Computed values

Pd4Pt2Au3Bi (I4/mmm) was studied in r2SCAN+rVV10, where its unit cell volume (40 atoms) equals 655.6 Å³.
Within PBEsol, Ti2VC3 (P6_3/mmc) is found to have a cell volume of 113.6 Å³ and a number of formula units Z of 2.
Within r2SCAN, HfTiOs2 (Fm-3m) is found to have a conventional cell volume (16 atoms) of 254.1 Å³.
Within r2SCAN+rVV10, CsK2Au3As2 (R-3m) is found to have a unit cell volume (hexagonal axes, Z = 3) of 673.2 Å³.
Within PBEsol, La2SbSe (P4/mmm) is found to have a unit cell volume of 122.4 Å³ and a number of formula units Z of 1.
Within PBE, arsenic(III) oxide (Pnn2) is found to have a cell volume V of 147.9 Å³ and a number of atoms in the cell of 10.
Ta13Nb2 (P42/mnm) was studied in PBEsol, where its unit cell volume (Z = 2) equals 542.4 Å³ and its volume per atom equals 18.08 Å³.
Within LDA, WAl4 (I4/m) is found to have a unit cell volume of 147.9 Å³ and a number of formula units Z of 2.